With r2SCAN+rVV10 with HSE06 band edges, we obtain for $\mathrm{V_{Te}}$ in 2H-WTe$_2$ a (1−/0) thermodynamic transition level above the valence band edge of 1.05 eV and a (1−/0) thermodynamic transition level below the conduction band edge of 0.19 eV.
Calculations on Fe$_2$NiPt (space group P4/mmm, #123) with DFT-r2SCAN yield a volume of 13 Å3/atom.
With DD-RSH-CAM, we obtain for $\mathrm{Pd_{Ge}}$ in GeS$_2$ (space group I$\bar{4}$2d, #122) (1 in 10) a theoretical E$_{gap}$ (HOMO-LUMO) of 1.511 eV, a M$_{tot}$ per cell of 2 Bohr magnetons and a largest atomic spin magnetic moment of 0.546 Bohr magnetons.
With r2SCAN0, we obtain for K$_2$CuGa$_3$Se$_6$ (space group C2/c, #15) (on the r2SCAN+rVV10 structure) a theoretical smallest direct gap of 3.33 eV.
With DFT-r2SCAN, we obtain for KMgBiCl$_6$ (space group P312, #149) a static dielectric constant κ of 8.
With r2SCAN+rVV10, we obtain for monoclinic KYGeS₃ (space group P2₁/m, #11) a m$_e$* along b of 0.18 m₀, an electron effective mass in a direction tilted 8 degrees from the a axis of 4.0 m₀ and an electron mass 8° off the ab-plane normal of 21 m₀.
Measurements on CdSe (P63mc) find a formation enthalpy of -32.6 kcal/mol, or -0.707 eV/atom (300 K). With SCAN+rVV10, we obtain for wurtzite CdSe an E$_f$ of -0.7 eV per atom.
Calculations on BaCaPtO$_3$ (space group C2/m, #12) with r2SCAN+rVV10 yield an E$_f$ of -2.3 eV per atom.